DFT results

DFT (r2SCAN) gives Zr<sub>3</sub>CoIn (C2/m, #12) (remark: metallic, and in good metals electrons carry most of the heat) a K/G of 2.75, a longitudinal sound velocity v<sub>L</sub> of 4.54 km s⁻¹, a shear sound velocity of 2.25 km s⁻¹, a Debye-averaged speed of sound of 2.52 km s⁻¹, a T<sub>D</sub> of 275 K and a minimum lattice thermal conductivity κ<sub>min</sub> of 0.67 W/m·K.
DFT (r2SCAN) predicts that Sr<sub>2</sub>Rh<sub>4</sub>Sn<sub>3</sub>Ge (P-4m2, #115) (remark: metallic, and in good metals electrons carry most of the heat) has a K/G of 3.36, a longitudinal sound velocity v<sub>L</sub> of 4.26 km s⁻¹, a shear sound velocity of 1.96 km s⁻¹, a Debye-averaged speed of sound of 2.21 km s⁻¹, a T<sub>D</sub> of 237 K and a minimum lattice thermal conductivity κ<sub>min</sub> of 0.59 W/m·K.